Simulation summary

According to DFT-r2SCAN, Fe10Si6B [P-31m, No. 162] has a cell volume of 183.9 Å³, a number of formula units Z of 1 and a volume per atom of 10.82 Å³.

According to DFT-PBEsol, B2 ScRh has a cell volume (Z = 1) of 32.38 Å³.

According to r2SCAN+rVV10, TlSbCl6 [R-3, No. 148] has a unit cell volume (hexagonal axes) of 638.6 Å³ and a number of atoms in the cell of 24.

At the PET-OMAD-S (machine-learned potential) level, Cd3HgTe4 [P3m1] shows a conventional cell volume of 274.8 Å³ and a number of formula units Z of 1.

At the r2SCAN+D3(BJ) level, Au3Ga3S3Te2Se [P31m] shows a unit-cell volume (Z = 1) of 288.4 Å³.

At the r2SCAN+U level, SnV3O9 [P-1] shows a cell volume V of 361.9 Å³ and a number of formula units Z of 2.

According to DFT (LDA), cubic double perovskite Ba2ScTaO6 has a unit cell volume of 536.1 Å³ and a number of atoms in the cell of 40.

According to PET-OMat-S (machine-learned potential), Mo2W2Pd7Pt [Pmm2, No. 25] has a cell volume V of 182.1 Å³ and a number of formula units Z of 1.

At the DFT-HSE06 level, Ca4FeNi2C5 [C2/m] (remark: not the ground state; doubtful) shows a cell volume (24 atoms) of 387.7 Å³.

At the DFT-r2SCAN level, CsNa2YBi2 [Pmmn, No. 59] shows a conventional cell volume (Z = 2) of 459.7 Å³.

According to DFT-r2SCAN, Y2Co5B4 [Fmmm, No. 69] has a cell volume V (Z = 4) of 491.9 Å³ and a volume per atom of 11.18 Å³.

According to DFT-PBE, BaSrZnTeO6 [F-43m, No. 216] has a conventional cell volume (Z = 4) of 562.2 Å³ and a volume per atom of 14.06 Å³.

At the DFT-r2SCAN level, Cs4Li4Cu2Ga2Se5S3 [C2, No. 5] shows a unit cell volume of 2010 Å³ and a number of atoms in the cell of 80.

According to PET-OMAD-S (machine-learned potential), In2Al2NAs3 [R3m, No. 160] has a unit cell volume (hexagonal axes) of 526.7 Å³ and a number of formula units Z of 3.

At the r2SCAN+U level, CuIrAsO6 [C2/c, No. 15] shows a unit cell volume (36 atoms) of 377.6 Å³ and a volume per atom of 10.49 Å³.

According to DFT-r2SCAN, Al4NPAs2 [Cm, No. 8] has a volume of the unit cell (Z = 2) of 296.1 Å³ and a volume per atom of 18.51 Å³.

According to r2SCAN+U+rVV10, BiCu2Cl6 [C2, No. 5] has a cell volume of 885.2 Å³ and a number of formula units Z of 4.

According to PET-OMat-S (machine-learned potential), Zn4STe3 [R3m, No. 160] has a volume of the conventional unit cell (hexagonal axes) of 651.8 Å³ and a number of formula units Z of 3.

At the DFT-r2SCAN level, Pt2Sn3 [P63/mmc] shows a volume of the conventional unit cell of 216.0 Å³ and a number of atoms in the cell of 10.

At the DFT-PBEsol level, ScAlN2 [P4/mmm, No. 123] shows a volume of the unit cell of 39.79 Å³ and a number of formula units Z of 1.

According to DFT-r2SCAN, AgHgInTe3 [Cm] has a unit cell volume (12 atoms) of 415.1 Å³.

According to DFT-r2SCAN, Y2SeO6 [P2_12_12_1, No. 19] has a unit-cell volume of 442.4 Å³, a number of formula units Z of 4 and a volume per atom of 12.29 Å³.

According to AM05, Co2Si [P6_3/mmc, No. 194] has a unit-cell volume of 61.51 Å³ and a number of formula units Z of 2.

At the HISS level, BaSr3O4 [Pm-3m, No. 221] shows a volume of the unit cell (8 atoms) of 144.5 Å³.